Computed values

Al1 Fe1 Ti1 [Pnma] by r²SCAN -> volume per atom 14.6 A^3/atom
Ruddlesden-Popper Ca3Ti2O7, under biaxial strain of -0.75% in the (001) plane by rigid-ion Morse (force field) -> volume per atom 11.9 A^3/atom
As1 In4 P2 Sb1 [P3m1], external pressure of 2 GPa by PBEsol -> volume per atom 27.3 A^3/atom
Co1 Cr1 F6 Rb1 [C2/m] by r²SCAN+U -> volume per atom 15.2 A^3/atom
Ge2 Te6 V1 Y1 [Fdd2] by r²SCAN -> volume per atom 32.9 A^3/atom
Al1 Co1 Ni1 Pd3 [P-6m2] by PET-OMat-S (machine-learned potential) -> volume per atom 13.8 A^3/atom
Co1 Ti1 [Pm-3m] by vdW-DF -> volume per atom 13.6 A^3/atom
ZnCd5O6 [P31m] by PBEsol -> volume per atom 15.3 A^3/atom
AsAt3 [R-3] by PET-MAD-S 1.6+D3(BJ) (machine-learned potential) -> volume per atom 42.4 A^3/atom
Au1 Co2 Ni6 Pd5 [C2] by PBEsol -> volume per atom 12.5 A^3/atom
B20 CoSi [P213] by vdW-DF-cx -> volume per atom 10.7 A^3/atom
MgHf4O9 [I-4] by r²SCAN -> volume per atom 11.2 A^3/atom